Simulation summary

Compound	Space group	Functional	net moment m per formula unit [Bohr magnetons]
HfSe3	P21/m	HSE06+D3	0.00